First-principles data

Ti₃Nb₂Mo intermetallic (space group P2₁/m) / PBEsol+DMFT at 600 K with a fixed double counting / DMFT magnetic-ion character of the band-edge states (lesser of the two edge values, 0 if there is no gap or a broad band defines it) 0.00 % / electronic heat capacity coefficient by DMFT 19.14 mJ/(mol K²)
Co₂As (cobalt arsenide) (space group Amm2) / r²SCAN+DMFT at 600 K with a fixed double counting / DMFT magnetic-ion character of the band-edge states (lesser of the two edge values, 0 if there is no gap or a broad band defines it) 0.00 % / electronic heat capacity coefficient by DMFT 19.8 mJ/(mol K²)
Ti₂(CN₂)₃ (space group R3̄c), double counting: fixed, bands: r2scan, kelvin: 600 / r²SCAN+DMFT at 600 K with a fixed double counting / DMFT magnetic-ion character of the band-edge states (lesser of the two edge values, 0 if there is no gap or a broad band defines it) 0.00 % / electronic heat capacity coefficient by DMFT 43 mJ/(mol K²)
TiCrC₂ (titanium chromium carbide) (space group P6₃/mmc) / r²SCAN+DMFT at 600 K with a fixed double counting / DMFT magnetic-ion character of the band-edge states (lesser of the two edge values, 0 if there is no gap or a broad band defines it) 0.00 % / electronic heat capacity coefficient by DMFT 0.96 mJ/(mol K²)
Ir₃Sn₇ intermetallic (space group Im3̄m) / PBEsol+DMFT at 600 K with a fixed double counting / DMFT magnetic-ion character of the band-edge states (lesser of the two edge values, 0 if there is no gap or a broad band defines it) 0.00 % / electronic heat capacity coefficient by DMFT 4.39 mJ/(mol K²)
Li₂Co intermetallic (space group R3̄m) / PBEsol+DMFT at 600 K with a fixed double counting / DMFT magnetic-ion character of the band-edge states (lesser of the two edge values, 0 if there is no gap or a broad band defines it) 0.00 % / electronic heat capacity coefficient by DMFT 25.8 mJ/(mol K²)
Zr₂TiC₃ (zirconium titanium carbide) (space group P3̄m1) / PBEsol+DMFT at 600 K with a fixed double counting / DMFT magnetic-ion character of the band-edge states (lesser of the two edge values, 0 if there is no gap or a broad band defines it) 0.00 % / electronic heat capacity coefficient by DMFT 2.4 mJ/(mol K²)
Ho₆CoPb₂ intermetallic (space group P6̄2m) / r²SCAN+DMFT at 600 K with a fixed double counting (remark: 4f levels left out) / DMFT magnetic-ion character of the band-edge states (lesser of the two edge values, 0 if there is no gap or a broad band defines it) 0.00 % / electronic heat capacity coefficient by DMFT 19.53 mJ/(mol K²)